Calculated properties

| Crystal | Symmetry | Functional | Remark | Result |
|---|---|---|---|---|
| Sr2TlInCl2Br4 | Pm | r²SCAN | - | crystal density 4.242 g/cm3; average nearest-neighbor distance 3.047 Å; a 7.702 Å; unit cell dimension b 4.743 Å; unit-cell parameter c 9.485 Å; cell angle beta (conventional cell) 90.64 ° |
| BaLaMgRuO6 | I-4 | r²SCAN | - | crystal density 6.53 g/cm3 |
| lithium magnesium iron oxide (Li3Mg12FeO16) | Im-3m | r²SCAN+U | - | crystal density 3.55 g/cm3; ΔE vs. competing phases 18 meV per atom |
| Nowotny–Juza lithium zinc phosphide | - | LAK | - | crystal density 3.58 g/cm3; ΔE vs. competing phases -122 meV per atom |
| Mg-W-Pt-Sn compound Mg32WPt16Sn15 | Fmm2 | r²SCAN | - | crystal density 7.85 g/cm3; ΔE vs. competing phases 65 meV per atom; cohesion energy 3.71 eV/atom; electronic density of states at the Fermi level N(E_F) 0.25 per eV per atom |
| strontium niobium oxide (Sr3Nb4O9) | C2/m | GGA-PBEsol | - | crystal density 5.56 g/cm3; ΔE vs. competing phases 50 meV per atom; electronic density of states at the Fermi level N(E_F) 0.05 per eV per atom |
| strontium calcium cadmium oxide (SrCa2CdO4) | Cmmm | r²SCAN | - | crystal density 4.97 g/cm3; ΔE vs. competing phases 33 meV per atom; cohesion energy 4.94 eV/atom |
| amorphous Si0.95Zr0.05O0.286N1.143 | - | r²SCAN+rVV10 | a learned potential made the glass | mass per unit volume 3.079 g/cm3; Young's modulus E 206.357 GPa; mean cation coordination number 4.063; mean nearest-neighbour bond distance 1.749 Å; formation energy E_f -1.396 eV/atom |
| amorphous Al0.57Si0.37La0.06O0.896N0.526 | - | a learned potential | - | density (d) 3.186 g/cm3; number density (ρ_N) 83.286 atoms/nm³; mean cation coordination number 4.353 |
| Sc2TiAl | Fm-3m | GGA-PBEsol | - | crystal density 3.488 g/cm3; average nearest-neighbor distance 2.942 Å; a 6.795 Å; average nearest-neighbor distance at the 8-coordinate Sc site 2.942 Å |
| Ba3B2 | P63/mcm | r²SCAN | - | crystal density 3.37 g/cm3; cohesion energy 3.79 eV/atom; electronic density of states at the Fermi level N(E_F) 0.67 per eV per atom |
| zinc cadmium selenide (ZnCdSe4) | P2_1/c | GGA-PBEsol | - | crystal density 6.181 g/cm3; average nearest-neighbor distance 2.483 Å; a 6.416 Å; unit cell dimension b 6.433 Å; unit-cell parameter c 6.428 Å; cell angle beta (conventional cell) 91.03 ° |
| barium yttrium oxide (Ba3Y2O6) | I4/mmm | r²SCAN | - | crystal density 5.54 g/cm3; ΔE vs. competing phases 48 meV per atom; cohesion energy 6.09 eV/atom |
| silver gold gallium selenide (AgAuGa2Se4) | Ama2 | r²SCAN | - | crystal density 6.304 g/cm3; average nearest-neighbor distance 2.455 Å; a 8.464 Å; unit cell dimension b 8.363 Å; unit-cell parameter c 11.31 Å |
| tin zinc telluride (SnZn4Te5) | Imm2 | HSE | - | crystal density 5.318 g/cm3; average nearest-neighbor distance 2.699 Å; a 4.365 Å; unit cell dimension b 23.38 Å; unit-cell parameter c 6.232 Å; average distance from the Te site to its first coordination shell 2.713 Å |
| Hg3MgSe2Te2 | R3m | r²SCAN | - | crystal density 6.796 g/cm3; average nearest-neighbor distance 2.709 Å; a 4.482 Å; unit-cell parameter c 43.78 Å; average nearest-neighbor distance at the 4-coordinate Mg site 2.699 Å |